We ran PBEsol on trigonal NbTiSi [P3m1, #156] and found that its unit cell volume is 50.29 Å³ and its number of atoms in the cell is 3.
We ran revPBE+D3 on A15 V3Ge [Pm-3n] and found that its unit cell volume is 101.4 Å³ and its number of atoms in the cell is 8.
We ran PBEsol on tetragonal Ga5N4P [I-4m2, #119] and found that its unit cell volume (20 atoms) is 256.9 Å³.
When cubic Ru2AsSi [Fm-3m, #225] is calculated with SevenNet-l3i5 (machine-learned potential), the unit cell volume (Z = 4) is 215.9 Å³.
When monoclinic Be3MgSe4 [Pm, #6] is calculated with r²SCAN+rVV10, the unit cell volume is 153.5 Å³ and the number of atoms in the cell is 8.
When rhombohedral GaFeF6 [R-3, #148] is calculated with r²SCAN+U, the unit cell volume (hexagonal axes) is 289.4 Å³ and the number of formula units Z is 3.
We ran PBEsol on tetragonal MnLaNaH7 [P-421m, #113] and found that its unit cell volume (20 atoms) is 196.0 Å³ and its volume per atom is 9.800 Å³.
We ran r2SCAN on rhombohedral Ta [R-3m, #166] and found that its unit cell volume (hexagonal axes) is 724.2 Å³ and its number of atoms in the cell is 39.
When vacancy-ordered double perovskite Rb2TiCl6 [Fm-3m] is calculated with RPBE, the unit cell volume is 1227 Å³ and the number of formula units Z is 4.
We ran r2SCAN on tetragonal SnPd2Ca5 [I4/mcm, #140] and found that its unit cell volume is 897.0 Å³ and its number of formula units Z is 4.
We ran optB88-vdW on cubic Au4PdYb [F-43m, #216] and found that its unit cell volume (24 atoms) is 465.8 Å³.
When trigonal LiCsGeF6 [P312, #149] is calculated with optB88-vdW, the unit cell volume is 150.9 Å³ and the number of atoms in the cell is 9.
We ran r2SCAN on tetragonal Al15Cu2Pt3La5 [I4mm, #107] and found that its unit cell volume (50 atoms) is 1005 Å³.
When tetragonal BeZnTe2 [P-4m2, #115] is calculated with r²SCAN+rVV10, the unit cell volume (Z = 1) is 101.2 Å³ and the volume per atom is 25.30 Å³.
When orthorhombic Na3InSe2 [Pmmm, #47] is calculated with LDA, the unit cell volume is 177.0 Å³, the number of formula units Z is 1 and the volume per atom is 29.50 Å³.
When orthorhombic Cu2O5P [Pnnm, #58] is calculated with r2SCAN, the unit cell volume is 384.0 Å³, the number of atoms in the cell is 32 and the volume per atom is 12.00 Å³.
When orthorhombic Ni4Os [Immm, #71] is calculated with vdW-DF2, the unit cell volume (10 atoms) is 125.1 Å³ and the volume per atom is 12.51 Å³.
When monoclinic MoW2N5 [Cm, #8] is calculated with r2SCAN, the unit cell volume is 1008 Å³ and the number of formula units Z is 12.
When orthorhombic GaAsO4 [C2221, #20] is calculated with r2SCAN, the unit cell volume (Z = 4) is 356.1 Å³.
When triclinic Lu2IClBr4 [P1, #1] is calculated with rVV10, the unit cell volume is 272.8 Å³, the number of atoms in the cell is 8 and the volume per atom is 34.10 Å³.
We ran r²SCAN+rVV10 on 3R-NbSe2 [R3m] and found that its unit cell volume (hexagonal axes, 9 atoms) is 200.2 Å³ and its volume per atom is 22.24 Å³.
When monoclinic Ni6PdIrSi8 [Pm, #6] is calculated with PBEsol, the unit cell volume (16 atoms) is 200.2 Å³.
When orthorhombic AgSrPO4 [Cmcm, #63] is calculated with WC, the unit cell volume (28 atoms) is 385.4 Å³ and the volume per atom is 13.76 Å³.
We ran r²SCAN+D3(BJ) on triclinic PtNa2IBr5 [P1, #1] and found that its unit cell volume is 260.0 Å³ and its number of atoms in the cell is 9.